Calculated properties

We ran r2SCAN meta-GGA on Ba2Mg4SnGe3 in P-4m2 and found that its absorptive part ε2 of the interband dielectric function averaged from 800 to 2500 nm is 7.5.